Computed values

Ba(SCN)2 (barium thiocyanate) [C2/c, No. 15], (11-1) facet; DFT (r2SCAN); surface formation energy: 0.2 J m⁻²
antiperovskite La3InO (111) surface, top layer a half-occupied layer of O, then La3In; r2SCAN+rVV10; surface formation energy: 1.2 J m⁻²
Ca8Rh [Fm-3m], (111) surface, 12.7 Å film; hybrid DFT (HSE06) (remark: doubtful: it includes the strain energy of another functional's geometry); surface formation energy: 0.4 J m⁻²
MnCoGa (11-20) surface [P-3m1, No. 164]; DFT (r2SCAN); surface formation energy: 1.8 J m⁻²
spinel Lu2MgSe4 (100) surface; DFT (r2SCAN); surface formation energy: 0.6 J m⁻²
Ca2Ge3O8 (31-1) surface [C2/m, No. 12], top layer 2 O, then Ge; DFT (r2SCAN); surface formation energy: 0.8 J m⁻²
ordered Bi2Se0.5S2.5 (01-18) surface [R-3m, No. 166]; r2SCAN+rVV10 (remark: perhaps lowered by a distortion); surface formation energy: 0.4 J m⁻²
NiAs-type barium oxide (11-24) surface [P63/mmc, No. 194], top layer BaO, then BaO; DFT (r2SCAN); surface formation energy: 0.6 J m⁻²